DFT results

Br1 Cl3 La4 O4 in P4mm by r2SCAN => unit cell volume 242.2 Å³, number of atoms in the cell 12, volume per atom 20.18 Å³
CuAlCr4Se8 in F-43m by r2SCAN => unit cell volume (56 atoms) 1154 Å³
ditantalum silicide in I4/mcm by PBEsol => unit cell volume 189.8 Å³, number of formula units Z 4
Mg4ZnS5 in I4/m by PBEsol => unit cell volume (20 atoms) 341.9 Å³
WTa3S3Se5 in Pm by vdW-DF => unit cell volume (12 atoms) 276.3 Å³
indium telluride (In4Te) in P-42_1c by PET-OMat-S (machine-learned potential) => unit cell volume 299.5 Å³, number of atoms in the cell 10
Cr1 F3 H6 N2 in C2/m by r²SCAN+U+rVV10 => unit cell volume 194.2 Å³, number of formula units Z 2
Cd1 La2 O2 Se2 in P4_2/nmc by r2SCAN => unit cell volume 311.9 Å³, number of atoms in the cell 14, volume per atom 22.28 Å³
As4 Be2 Ge1 Si1 in Pc by HSE06 => unit cell volume 308.5 Å³, number of atoms in the cell 16
tantalum nitride in P-62m by r²SCAN+SOC => unit cell volume (Z = 3) 68.07 Å³, volume per atom 11.35 Å³
Al3B2N5 in R3m by PET-MAD-S 1.6 (machine-learned potential) => unit cell volume (hexagonal axes) 259.0 Å³, number of formula units Z 3, volume per atom 8.632 Å³
magnesium zinc telluride (MgZn5Te6) in Pmm2 by PBEsol => unit cell volume (12 atoms) 345.8 Å³
CoAgTe4 in P2/m by HSE06 => unit cell volume 154.8 Å³, number of atoms in the cell 6, volume per atom 25.80 Å³
Al2 As1 P1 in P3m1 by SevenNet-0+D3(BJ) (machine-learned potential) => unit cell volume 171.7 Å³, number of formula units Z 2
TiPdZn2 in Imm2 by r2SCAN => unit cell volume 115.9 Å³, number of atoms in the cell 8
tin molybdenum oxide (SnMoO5) in Pm by PBEsol => unit cell volume (Z = 1) 94.25 Å³